First-principles data

- AgMg$_2$InSe$_4$ (I$\bar{4}$2m): r²SCAN+rVV10 percent change in lattice parameter a per 1% change in volume 0.29, percentage lattice strain Δc/c at 1% volume dilatation 0.41
- Mg$_4$ZrN$_4$ (P$\bar{1}$), substitutional carbon impurity at the nitrogen site (CN), crystallographic site 2i, (x, y, z) = (0.5, 0.8, 0.9): r²SCAN with HSE06 band edges ZPL energy for hole capture by the -1 charge state 1.33 eV, E$_{rel}$ (h⁺ capture at q = -1) 0.47 eV, average vibrational quantum for hole capture by a center of charge -1 57 meV, lower bound to the Huang-Rhys S factor for hole capture at a centre in charge state -1 8.3, classical barrier ΔE$_b$ for non-radiative hole capture in the -1 charge state 0.39 eV